First-principles data

Compound & Space group & Method & Result \\
\hline
monoclinic Zr-Ti-Au compound ZrTiAu6 & C2/m & r2SCAN meta-GGA & convex hull distance ΔE_hull 79 meV/atom; E_coh 4.26 eV atom⁻¹; DOS at the Fermi level 0.46 per eV per atom; Sommerfeld parameter γ from the bare DOS at EF 8.72 mJ/(mol K²); ρ 15.49 g/cm³; ΔEf with SOC -0.422 eV atom⁻¹ \\
orthorhombic Ca4Zn3Si (calcium zinc silicide) & Pmm2 & r2SCAN meta-GGA & convex hull distance ΔE_hull 46 meV/atom; E_coh 2.52 eV atom⁻¹; DOS at the Fermi level 0.55 per eV per atom; Sommerfeld parameter γ from the bare DOS at EF 10.32 mJ/(mol K²); ρ 3.10 g/cm³ \\
tetragonal Sc-Pd-Ag compound ScPd6Ag & P4/mmm & r2SCAN meta-GGA & convex hull distance ΔE_hull 24 meV/atom; E_coh 4.39 eV atom⁻¹; DOS at the Fermi level 0.82 per eV per atom; Sommerfeld parameter γ from the bare DOS at EF 15.36 mJ/(mol K²); ρ 10.53 g/cm³ \\
Ti6Co2Ir & Immm & r2SCAN meta-GGA & convex hull distance ΔE_hull 76 meV/atom; E_coh 5.34 eV atom⁻¹; DOS at the Fermi level 0.93 per eV per atom; Sommerfeld parameter γ from the bare DOS at EF 19.80 mJ/(mol K²); ρ 7.30 g/cm³; ΔEf with SOC -0.379 eV atom⁻¹ \\
Mg4Zr3 & I4/mmm & r2SCAN meta-GGA & convex hull distance ΔE_hull 11 meV/atom; E_coh 3.43 eV atom⁻¹; DOS at the Fermi level 0.61 per eV per atom; Sommerfeld parameter γ from the bare DOS at EF 10.01 mJ/(mol K²); ρ 3.90 g/cm³ \\
rhombohedral Hf2GaN (hafnium gallium nitride) & R-3m & r2SCAN meta-GGA & convex hull distance ΔE_hull 98 meV/atom; E_coh 6.25 eV atom⁻¹; DOS at the Fermi level 0.32 per eV per atom; Sommerfeld parameter γ from the bare DOS at EF 3.04 mJ/(mol K²); ρ 11.9 g/cm³; ΔEf with SOC -1.163 eV atom⁻¹ \\
rhombohedral Ce2MnScS6 (cerium manganese scandium sulfide) & R3 & r2SCAN meta-GGA & convex hull distance ΔE_hull 90 meV/atom; E_coh 5.22 eV atom⁻¹; DOS at the Fermi level 1.10 per eV per atom; Sommerfeld parameter γ from the bare DOS at EF 26.0 mJ/(mol K²); ρ 4.05 g/cm³ \\
YAgZn2 & Fm-3m & r2SCAN meta-GGA & convex hull distance ΔE_hull 80 meV/atom; E_coh 2.78 eV atom⁻¹; DOS at the Fermi level 0.35 per eV per atom; Sommerfeld parameter γ from the bare DOS at EF 3.24 mJ/(mol K²); ρ 7.43 g/cm³ \\